Computed values

Compound	Symmetry	Functional	Remark	Electron effective mass [m_0]
O5 Sc2 V1	#33	r2SCAN+U	-	3.30
K2TeS4	C2/m	r2SCAN+rVV10	-	1.00
F2 Ge1 O4 V2	#62	r2SCAN+U	-	15.00
matlockite-type CaIF	-	r2SCAN+rVV10	-	1.20
Bi6 Mo1 O12	#148	r²SCAN	-	1.30
FrCuO	Cmcm	r²SCAN	-	0.61
Ca2 Sb2 Sr2 Te1	#139	r²SCAN	doubtful	0.34
Ba2 O5 Y2	#123	r²SCAN	-	0.73
Al6 Ga1 In1 N8	#156	WC	-	0.37
Cl4 K3 N1 O3 Zn1	#62	r²SCAN	-	9.30
Br9 Cs3 Ho2	#167	r2SCAN+rVV10	-	3.70
Ca1 Cl8 Sn3	#166	r2SCAN+rVV10	-	0.84
NbMnCoAl	F-43m	r²SCAN	-	1.70
Ruddlesden–Popper NaLaTiO4	-	r²SCAN	-	0.93
Mn1 O6 Sr1 Te1	#149	r²SCAN	-	1.05
BaLu6Ge7O24	P21/m	r²SCAN	-	0.44
Li1 Na4 O5 Sb1	#8	r²SCAN	-	0.40
In1 O3 Sc1	#10	r²SCAN	-	0.56
La6CmO12	#148	r²SCAN	-	3.40
La1 Na3 Pu2 Te6	#12	r2SCAN+rVV10	-	12.00
Ca1 Cs1 Sb1	#129	HSE	-	0.22
Ba2FeO4	Pnma	r2SCAN+U	-	11.00
Ba3 O1 S1 Se3 Si1	#8	r²SCAN	doubtful	0.80
Na4MgGe2Se6	C2	r²SCAN	-	0.79